Calculated properties

orthorhombic Ac2NBr3 (Ibam, no. 72) by r2SCAN+rVV10 -> distance between the nearest actinium and nitrogen atoms 2.46 Å, distance between the nearest actinium and bromine atoms 3.14 Å
monoclinic Co2Sc3Si4(010) surface (C2/m, no. 12), 7.8 Å slab by DFT-HSE06 -> electronic DOS in a window of about ±0.2 eV centered on the Fermi energy 0.502 states/eV per atom